{"formula": "Ca2Co3Ag", "sg": "R-3m", "xc": "HSE", "remark": "doubtful", "cell volume V (hexagonal axes) [Å³]": 342.7, "number of formula units Z": 3}